Task: estimate the DFT-LDA result for diamond-cubic germanium in No. 227.
Answer: unit cell volume (8 atoms) 181.0 Å³

Task: estimate the r²SCAN result for boron phosphate in No. 20.
Answer: unit cell volume 244.8 Å³, number of atoms in the cell 24 and volume per atom 10.20 Å³

Q: What does GGA-PBE give for LaBi2FeO6 (lanthanum bismuth iron oxide) in No. 146?
A: The unit cell volume (hexagonal axes) is 464.4 Å³ and the number of atoms in the cell is 30.

Task: estimate the r²SCAN result for Sr2Ir4Sn3Sb in P-4m2.
Answer: unit cell volume (10 atoms) 222.4 Å³

Q: What does PET-MAD-S 1.6 (machine-learned potential) give for Li7Al3 in C2/m?
A: The unit cell volume is 327.6 Å³, the number of atoms in the cell is 20 and the volume per atom is 16.38 Å³.

Q: What does r²SCAN+rVV10 give for Mg3BiAs2P in P-3m1?
A: The unit cell volume (70 atoms) is 1594 Å³.

Task: estimate the r²SCAN result for the Ag-Bi compound Ag2Bi in No. 191.
Answer: unit cell volume (Z = 1) 66.79 Å³

Task: estimate the PET-OMat-S (machine-learned potential) result for K2ZnCdAs2 (potassium zinc cadmium arsenide) in No. 115.
Answer: unit cell volume 162.2 Å³ and number of formula units Z 1

Q: What does r²SCAN give for the Ta-Ir-Ni-Zn compound TaIrNiZn in No. 119?
A: The unit cell volume is 110.9 Å³ and the number of atoms in the cell is 8.

Task: estimate the r²SCAN+rVV10 result for ScGaTe2Se in Cmc21.
Answer: unit cell volume (Z = 4) 579.8 Å³

Task: estimate the GGA-PBEsol result for GaIn5As6 (gallium indium arsenide) in No. 25.
Answer: unit cell volume (Z = 1) 327.4 Å³

Q: What does GGA-PBE give for GaAlN2 (gallium aluminum nitride) in No. 31?
A: The unit cell volume is 89.52 Å³ and the number of atoms in the cell is 8.

Q: What does SevenNet-0 (machine-learned potential) give for Ga4PAs3 in P3m1?
A: The unit cell volume is 184.0 Å³ and the number of formula units Z is 1.

Q: What does MACE-MPA-0 (machine-learned potential) give for Pt2AgTe3 (platinum silver telluride) in No. 164?
A: The unit cell volume (Z = 2) is 299.6 Å³.

Q: What does PET-OMAD-S+D3(BJ) (machine-learned potential) give for MgBe4S2Se3 in No. 160?
A: The unit cell volume (hexagonal axes, 30 atoms) is 505.1 Å³.

Q: What does GGA-PBEsol give for Hf2Zr3Ga in P4/mmm?
A: The unit cell volume (6 atoms) is 124.6 Å³.

Q: What does GGA-PBEsol give for yttrium fluorosulfide in No. 166?
A: The unit cell volume (hexagonal axes) is 339.6 Å³, the number of atoms in the cell is 18 and the volume per atom is 18.87 Å³.

Q: What does r²SCAN+rVV10 give for FrNbBr6 in C2/c?
A: The unit cell volume is 1060 Å³ and the number of atoms in the cell is 32.

Task: estimate the GGA-PBEsol result for Co in Fm-3m.
Answer: unit cell volume (4 atoms) 41.84 Å³ and volume per atom 10.46 Å³

Task: estimate the r²SCAN result for Pd3Tl2Sb (palladium thallium antimonide) in No. 63.
Answer: unit cell volume 489.4 Å³ and number of formula units Z 4

Q: What does GGA-PBEsol give for LaWO4 (lanthanum tungsten oxide) in No. 65?
A: The unit cell volume is 170.8 Å³ and the number of formula units Z is 2.

Q: What does r²SCAN+rVV10 give for CsSbP2S6 in No. 4?
A: The unit cell volume is 532.6 Å³ and the number of atoms in the cell is 20.

Task: estimate the r²SCAN result for MnRuP (manganese ruthenium phosphide) in No. 189.
Answer: unit cell volume 120.2 Å³, number of formula units Z 3 and volume per atom 13.36 Å³

Task: estimate the MACE-MPA-0 (machine-learned potential) result for the Ca-Cu-Au-Al compound CaCuAu3Al8 in No. 12.
Answer: unit cell volume 448.3 Å³ and number of formula units Z 2

Task: estimate the r²SCAN+rVV10 result for Bi4AsTe2Se2Br in Cm.
Answer: unit cell volume 637.1 Å³ and number of formula units Z 2

Q: What does PET-MAD-S 1.6 (machine-learned potential) give for Ga2B3N3P2 in No. 8?
A: The unit cell volume (20 atoms) is 205.8 Å³ and the volume per atom is 10.29 Å³.

Q: What does HSE give for phase II cesium nitrate?
A: The unit cell volume (Z = 9) is 833.0 Å³.

Q: What does SevenNet-0 (machine-learned potential) give for the Y-Sc-Ag compound YSc3Ag4 in No. 123?
A: The unit cell volume is 171.2 Å³ and the number of atoms in the cell is 8.

Q: What does r²SCAN+rVV10 give for Cs2RaBaBr6 (cesium radium barium bromide) in No. 225?
A: The unit cell volume is 2002 Å³ and the number of atoms in the cell is 40.

Q: What does GGA-PBE give for ScTaO4 in P21/c?
A: The unit cell volume (Z = 4) is 288.2 Å³.

Q: What does r²SCAN give for RaBaPb2O6 (radium barium lead oxide) in No. 44?
A: The unit cell volume (20 atoms) is 321.4 Å³.

Q: What does r²SCAN+rVV10 give for yttrium diselenide in No. 71?
A: The unit cell volume (Z = 4) is 304.2 Å³.